Q: What does PBEsol give for N7Nb4Ta3 (C2/m)?
A: The conventional cell volume is 294.5 Å³, the number of atoms in the cell is 28 and the volume per atom is 10.52 Å³.